DFT results

* Nb4AlC3 MAX phase: DFT (r2SCAN) unit-cell volume 207.5 Å³, number of formula units Z 2, volume per atom 12.97 Å³
* AlP5N5As [P-6m2]: rev-vdW-DF2 unit-cell volume 161.0 Å³, number of formula units Z 1
* MgAuCl3 [R-3]: DFT (PBEsol) unit cell volume (hexagonal axes, 30 atoms) 668.6 Å³, volume per atom 22.29 Å³
* Ba2ErBiO6 [C2/m]: hybrid DFT (HSE06) cell volume 310.4 Å³, number of formula units Z 2
* NaCr2F6 [P1]: r2SCAN+U cell volume V (9 atoms) 117.1 Å³, volume per atom 13.01 Å³
* BaBe2P2 [P-3m1]: DFT (r2SCAN) volume of the unit cell (Z = 1) 94.35 Å³
* Cs2GeI4 [Cmcm]: DFT (PBE) volume of the conventional unit cell 1383 Å³, number of formula units Z 4, volume per atom 49.41 Å³
* C14 TiCr2 [P6_3/mmc]: hybrid DFT (HSE06) unit cell volume 155.7 Å³, number of formula units Z 4
* Pd2CuIn [I4/mmm]: PET-OMat-S (machine-learned potential) volume of the unit cell 125.4 Å³, number of formula units Z 2, volume per atom 15.68 Å³
* MgPdCuGe [F-43m]: DFT (r2SCAN) cell volume V (16 atoms) 234.2 Å³
* BaLaH5 [C2/c]: DFT (PBEsol) cell volume V (Z = 4) 431.1 Å³, volume per atom 15.40 Å³
* Se2Br2 [P21/c]: r2SCAN+D4 unit-cell volume 521.6 Å³, number of atoms in the cell 16
* B33 HfPt [Cmcm]: vdW-DF2 conventional cell volume 163.0 Å³, number of atoms in the cell 8
* Sr2HfZrO6 [I4/m]: revPBE unit cell volume 287.1 Å³, number of formula units Z 2, volume per atom 14.35 Å³
* LiFeSe2 [I-42d]: hybrid DFT (HSE06) volume of the unit cell 373.8 Å³, number of atoms in the cell 16
* KNH2 [P21/m]: r2SCAN+rVV10 unit cell volume 101.5 Å³, number of formula units Z 2
* YAlO3 [Pnma]: PBE+D3 unit cell volume 204.6 Å³, number of formula units Z 4, volume per atom 10.23 Å³
* Rh2CuNiAl2 [Fmm2]: DFT (r2SCAN) unit cell volume 367.4 Å³, number of atoms in the cell 24, volume per atom 15.31 Å³
* Ag8Al7WO16 [P-3m1]: r2SCANh cell volume V (Z = 1) 362.9 Å³
* MnFe3Si8 [P4/mmm]: DFT (r2SCAN) unit-cell volume 148.6 Å³, number of formula units Z 1, volume per atom 12.38 Å³
* NaHgAs [Pbcm]: r2SCAN+rVV10 unit cell volume 308.3 Å³, number of formula units Z 4
* ordered HgSe0.2Te0.8 [R3m]: DFT-LDA unit cell volume (hexagonal axes, 30 atoms) 982.5 Å³
* Li3Co3OF7 [Cm]: PBE+U conventional cell volume 312.8 Å³, number of formula units Z 2, volume per atom 11.17 Å³
* Li4Ag4S3O [Imm2]: DFT (PBE) unit-cell volume (Z = 2) 490.6 Å³